Calculated properties

Q: What does r²SCAN give for the (0 2 1) facet of PbZrF$_{6}$ (C2/m, #12)?
A: The surface ionization energy is 8.5 eV.

Q: What does r²SCAN give for the (1 1 4) facet of D022 VPt$_{3}$?
A: The surface energy is 2.1 J/m2.

Task: estimate the r²SCAN result for C14 PrMn2 (P63/mmc).
Answer: plasma frequency 1.80 eV, rms Fermi velocity 2.11 ×10⁵ m/s, resistivity times mean free path 34.1 ×10⁻¹⁶ Ω m², lowest plasma frequency 1.59 eV, highest plasma frequency 1.89 eV and resistivity times mean free path along best axis 31.1 ×10⁻¹⁶ Ω m²

Q: What does r2SCAN+rVV10 shifted to the HSE06 gap give for LaSbS$_{3}$ (P2$_{1}$/c, #14)?
A: The calculated onset above band gap is 0.51 eV, the onset of direct absorption at 10 per μm is 3.22 eV, the direct absorption at 589 nm is 0.00 per μm and the efficiency of an ideal solar cell 0.5 μm thick by direct absorption is 6.8 %.

Q: What does PET-OMAD-S (machine-learned potential) give for ZrWN2 (P-6m2)?
A: The volume is 13 Å³/atom.

Task: estimate the r²SCAN result for K$_{2}$NbSi$_{6}$O$_{15}$ (P-1, #2).
Answer: Curie Weiss temperature -0.62 K

Q: What does r²SCAN give for CsC$_{4}$O$_{3}$N$_{2}$H$_{4}$I (P-1, #2)?
A: The hole mass (along b) is 1.2 m_e and the hole mass (at 6° from a) is 25 m_e.

Task: estimate the r2SCAN+rVV10 result for Sn4SeBr6 (Cm).
Answer: energy above hull 36 meV/atom, cohesive energy 3.05 eV/atom, density 5.09 g/cm³ and formation energy with spin-orbit coupling -0.721 eV/atom